## omega-phase Ti, at 8 GPa
GFN1-xTB (tight binding) results
frequency of the lowest Γ-point optical mode (negative values denote imaginary frequencies): -77.00 cm⁻¹

## ScGaAl2N4 [P-42m], +2.4% biaxial strain in the (001) plane
MACE-MPA-0 (machine-learned potential) results
frequency of the lowest Γ-point optical mode (negative values denote imaginary frequencies): 186.6 cm⁻¹